DFT results

DFT-r2SCAN run on MgSc4Se5 (I4/m, tetragonal) finished: volume = 20.4 Å³ per atom
r²SCAN+rVV10 run on cubic BaSe(100) on an orthorhombic Rb2ZnCl4(001) substrate finished: work of separation = 0.303 J/m², shortest distance across = 3.20 Å, interface dipole = 0.718 eV
r²SCAN+rVV10 run on cubic HfN(100) on a pyrochlore Gd2Ti2O7(100) substrate finished: shortest distance across = 2.00 Å, interface dipole = -2.70 eV
r²SCAN+U shifted to the HSE06 gap run on V4O5F7 (P1, triclinic) finished: refractive index at 589 nm (at 53° from c) = 1.96, refractive index at 589 nm (at 36° from a) = 2.04, refractive index at 589 nm (at 39° from b) = 2.27
DFT-r2SCAN run on TiFe2Ni (P4/mmm) finished: permittivity at 633 nm (ε1) = 4.7, permittivity at 633 nm (ε2) = 35
DFT-r2SCAN run on LaIrAuAl5 (Imm2) finished: states at the Fermi level per eV per atom of its element (La 5d) = 0.43, states at the Fermi level per eV per atom of its element (La 4f) = 0.11, states at the Fermi level per eV per atom of its element (Ir 5d) = 0.31, states at the Fermi level per eV per atom of its element (Au 5d) = 0.066, states at the Fermi level per eV per atom of its element (Al 3p) = 0.20
DFT-r2SCAN run on Lu2Nb4Ga3C3 (Cmcm, orthorhombic) finished: energy of formation = -0.68 eV per atom
r²SCAN+rVV10 run on Tl3Sc3PaS8 (R-3m, rhombohedral) finished: electron density of states mass = 2.0 m_e, effective density of conduction states at 300 K = 7e+19 per cm³, distance to the next conduction band of its spin = 0.04 eV, hole mass = 17 m_e, hole density of states mass = 11 m_e, effective density of valence states at 300 K = 8.7e+20 per cm³
r²SCAN with spin–orbit coupling run on strontium tetraborate (Pmn21, orthorhombic), conduction electrons finished: Seebeck coefficient at 900 K (doping 1e+18 per cm³) = -709 μV/K, Seebeck coefficient at 900 K (doping 1e+19 per cm³) = -511 μV/K, Seebeck coefficient at 900 K (doping 1e+20 per cm³) = -317 μV/K, Seebeck coefficient at 900 K (doping 1e+21 per cm³) = -151 μV/K
DFT-r2SCAN run on VCr2PtN (P4/mmm) finished: field gradient Vzz (V) = -8.83 ×10²¹ V/m², field gradient's asymmetry (V) = 0.00, quadrupole coupling size (V) = 11.1 MHz, highest NQR line (V) = 2.38 MHz, field gradient Vzz (Cr) = -4.56 ×10²¹ V/m², field gradient's asymmetry (Cr) = 0.06
r²SCAN with spin–orbit coupling run on Cu2ZrSe3 (C2/m, monoclinic) (remark: The undoped crystal's own electrons and holes change the coefficient by 10 μV/K or more up to 10¹⁸ per cm³ at 600 K and up to 10¹⁹ at 900 K, and the second set's often at heavier doping and lower temperature too. Those values, of which some even have their sign reversed, hang on the gap, and on giving electrons and holes the same relaxation time. r2SCAN usually makes a gap too narrow) finished: undoped Seebeck coefficient (300 K) = 50 μV/K, undoped Seebeck coefficient (600 K) = -101 μV/K, undoped Seebeck coefficient (900 K) = -107 μV/K
DFT-r2SCAN run on Cu3Sc2(SeO3)6 (P21/c, monoclinic) finished: energy of formation = -1.34 eV per atom
DFT-r2SCAN run on TaNb3V4O20 (Pm, monoclinic) finished: hydrostatic bulk modulus = 116 GPa
optPBE-vdW run on CrZn6 (I4/mmm), Au substituting for Zn (site 1 of 2), 1 in 24 finished: density of states within about 0.4 eV of the Fermi level = 0.457 states/eV per atom, spin polarisation near the Fermi level = -9.07 %, net spin moment of the cell = 1.502 μB, largest spin moment on one atom = 2.231 μB
r²SCAN shifted to the HSE06 gap run on Zn3(HPO4)(SeO3)2·H2O (P-1, triclinic) finished: refractive index at long wavelengths = 1.74, electronic permittivity = 3.04, refractive index at 589 nm = 1.76, birefringence at long wavelengths = 0.059, birefringence at 589 nm = 0.062, Abbe number = 49
DFT-r2SCAN run on Ba2AuIn (P4/mmm, tetragonal) finished: interband ε2 (0.5 eV) = 59, interband ε2 (0.75 eV) = 36, interband ε2 (1 eV) = 24, interband ε2 (1.25 eV) = 20, interband ε2 (1.5 eV) = 15, interband ε2 (2 eV) = 11